With r2SCAN+rVV10, we obtain for monoclinic K2Ga2Te3 (No. 12) a crystal density of 4.22 g/cm^3, a decomposition energy ΔEd (compound minus competing phases) of -22 meV per atom and a cohesive energy of the solid of 3.05 eV atom⁻¹.